- monoclinic Ga4NAs3 (Cm): PBEsol atomic volume 19.4 Å^3/atom
- triclinic MgMoO4·H2O (P-1), point defect Vac_H, crystallographic site 2i, (x, y, z) = (0.42, 0.91, 0.81): r2SCAN with HSE06 band edges ε(1+/2+) − Ev 0.66 eV, Ec − ε(1+/2+) 5.04 eV, ε(0/1+) − Ev 1.75 eV, Ec − ε(0/1+) 3.94 eV, ε(1-/0) − Ev 2.28 eV, Ec − ε(1-/0) 3.41 eV
- cubic Ge(110) with a rhombohedral SrZrN2(10-14) overlayer: r2SCAN+rVV10 with HSE06 band edges band offset VBM(film) − VBM(substrate) -1.03 eV, band offset CBM(film) − CBM(substrate) -0.556 eV
- triclinic CeAg2KCl8 (P-1): HSE06 computed VBM–CBM gap 0.48 eV